Computed values

BiGaTe2 (R-3m, no. 166) by r2SCAN → conventional cell volume (hexagonal axes, Z = 3) 372.5 Å³
Cd7Si (P4/mmm, no. 123) by r2SCAN → conventional cell volume 170.0 Å³, number of atoms in the cell 8
ScSbS2 (C2/c, no. 15) by r2SCAN → cell volume V (Z = 4) 381.2 Å³
Ta3Nb2CrC6 (P3m1) by PET-OMat-S (machine-learned potential) → conventional cell volume (12 atoms) 130.9 Å³